Formula; Symmetry; Theory; Result
orthorhombic NiPd5Au2; #55; r²SCAN; "conventional cell volume 242.9 Å³; number of atoms in the cell 16; volume per atom 15.18 Å³"
rhombohedral ordered Mg0.8Zn0.2O; #160; SevenNet-l3i5 (machine-learned potential); "conventional cell volume (hexagonal axes) 369.6 Å³; number of atoms in the cell 30"
rhombohedral Co3PdSi4; #146; MACE-MPA-0 (machine-learned potential); "conventional cell volume (hexagonal axes) 276.8 Å³; number of atoms in the cell 24; volume per atom 11.53 Å³"
trigonal CoPb; #147; r²SCAN; "conventional cell volume 918.5 Å³; number of atoms in the cell 42; volume per atom 21.87 Å³"
rhombohedral In3Al2As2Sb3; #160; HSEsol; "conventional cell volume (hexagonal axes) 874.9 Å³; number of formula units Z 3"
hexagonal Mo2CGe; #187; SevenNet-l3i5 (machine-learned potential); "conventional cell volume 53.16 Å³; number of formula units Z 1; volume per atom 13.29 Å³"
GeSiF6; C2/c; r²SCAN+rVV10; "conventional cell volume 371.2 Å³; number of formula units Z 4"
trigonal Ba2CaSe3; #164; HSE06; conventional cell volume (Z = 1) 197.1 Å³
YInO3; P63cm; r²SCAN+rVV10; "conventional cell volume 417.0 Å³; number of atoms in the cell 30"
tetragonal Pb3Si5; #121; r²SCAN; "conventional cell volume (Z = 2) 430.9 Å³; volume per atom 26.93 Å³"
tetragonal CdGeBi2; #122; r²SCAN+SOC; conventional cell volume (16 atoms) 564.8 Å³
tetragonal TiNb4C4; #87; r²SCAN; "conventional cell volume 220.9 Å³; number of formula units Z 2; volume per atom 12.27 Å³"
tetragonal NaFeS2; #92; r²SCAN; "conventional cell volume 359.5 Å³; number of atoms in the cell 16; volume per atom 22.47 Å³"
cubic LiCaZn2; #216; MACE-MPA-0 (machine-learned potential); "conventional cell volume 302.4 Å³; number of formula units Z 4; volume per atom 18.90 Å³"
NiGeTeO6; P-31c; r²SCAN+U; conventional cell volume (18 atoms) 190.6 Å³
CaHfCl6; R-3; SCAN+rVV10; conventional cell volume (hexagonal axes, Z = 3) 618.1 Å³